UCd2O5 (C2/c); r2SCAN; unit-cell volume (32 atoms): 468.5 Å³; volume per atom: 14.64 Å³
Th3BS (P3m1); r²SCAN+rVV10; unit-cell volume (Z = 1): 127.7 Å³